Ga2O(PO4) (P-1, no. 2) | r²SCAN | stiffness matrix element C24 22.9 GPa | stiffness matrix element C25 2.4 GPa | stiffness matrix element C26 49.6 GPa | stiffness matrix element C34 34.9 GPa | stiffness matrix element C35 15.8 GPa | stiffness matrix element C36 22.4 GPa
CoIn2 (I4/mcm), (101) surface, 8.4 Å film | LDA (remark: doubtful: it includes the strain energy of another functional's geometry) | specific surface energy 1.11 J/m^2
MgIrF6 (R-3, no. 148) | r²SCAN (remark: without LO-TO splitting) | highest Γ-point phonon frequency 652 cm⁻¹
MnP-type PdSi (Pnma, no. 62), at 300 K | r²SCAN | frequency ω at which the normalized cumulative κ_L reaches 50% 63 cm⁻¹ | frequency ω at which the normalized cumulative κ_L reaches 90% 149 cm⁻¹
Mg4Pd3In8 (P-4m2, no. 115) | r²SCAN | closest Pd–In contact distance 2.72 Å | closest Mg–Pd contact distance 2.74 Å | d_NN(In–In) 3.19 Å
Gd2PdSi3 (P6/mmm) | r²SCAN | net magnetization 0.72 T | degree of spin polarisation at the Fermi energy 1 %
beta-LiGaO2 | r²SCAN | average sound velocity v_m 3.85 km s⁻¹ | maximum sound velocity over all directions 6.56 km s⁻¹ | minimum sound velocity over all directions 3.24 km s⁻¹ | Z_ac (polycrystalline) 26.1 MRayl | Cahill minimum thermal conductivity κ_min at 300 K 1.25 W/mK
MgTiO2 (P6_3/mmc, no. 194) | r2SCAN+U | atomic volume 9.4 Å³ per atom
amorphous indium-germanium-tellurium-selenium (13 at.% In, 48 at.% Ge, 12 at.% Te and 27 at.% Se) | r2SCAN+rVV10 (remark: a learned potential made the glass) | mass per unit volume 5.33 g/cm3
Eu2TiO5 (Pnma), at 300 K | r²SCAN | lattice thermal conductivity 6.1 W/mK | κ_L (isotopically pure) 6.1 W/mK | lattice thermal conductivity of a polycrystal with 100 nm grains 3.6 W/mK | phononic thermal diffusivity 2.6 mm²/s | isochoric heat capacity per unit volume 2.34 MJ/(m³ K) | heat-capacity-weighted anharmonic phonon linewidth as a percentage of frequency 2.1
BiV3O9 (C2221) | r²SCAN | electron effective mass m* 9.40 m₀
Hf4PdGa (I422, no. 97) | r²SCAN | ΔE_f -0.44 eV/atom